Computed values

| Formula | Symmetry | Case | Theory | Remark | r2SCAN E_act for H2_ads dissociation [eV] | DFT-r2SCAN transition-state energy for bond cleavage in H2 [eV] |
|---|---|---|---|---|---|---|
| Ni6Sc3Ge2 | Im-3m, No. 229 | (110) slab | r2SCAN | on the ScNiGe side of (110), next to Sc | 0.16 | -0.05 |